Calculated properties

crystal & space group & theory & volume [Å³ per atom] \\
\hline
rhombohedral ordered TlSbTe$_{0.5}$Se$_{1.5}$ & R3m & DFT (r2SCAN) & 30.7 \\